DFT results

ordered Sn0.25Si0.75O2 (Immm, #71), uniaxial strain ε = -1.5% along [100]; HSE06@PBE; computed band-gap energy: 5.9 eV
ZrS (zirconium monosulfide) (P4/nmm, #129); r²SCAN; S11 + S12 at 0 K: 3.51 1/TPa; S13 at 0 K: -1.53 1/TPa; S33 at 0 K: 7.73 1/TPa
Zr2NbRu5B2 (P4/mbm, #127); r²SCAN; ε2 at 3 eV excluding the intraband (Drude) term: 28; ε2 at 5 eV excluding the intraband (Drude) term: 15
CuScAs2O7 (C2), electrons; HSE06+SOC; thermopower at 600 K for a doping level of 1e+18 cm⁻³: -484 μV/K; thermopower at 600 K for a doping level of 1e+19 cm⁻³: -289 μV/K; thermopower at 600 K for a doping level of 1e+20 cm⁻³: -117 μV/K